- TiV2O6 (Cm): r2SCAN+U theoretical minimum direct band gap 1.20 eV
- triclinic VS2I2 (P-1, No. 2): r2SCAN+rVV10 theoretical minimum direct band gap 1.33 eV, theoretical electronic band gap E_g with SOC included 1.26 eV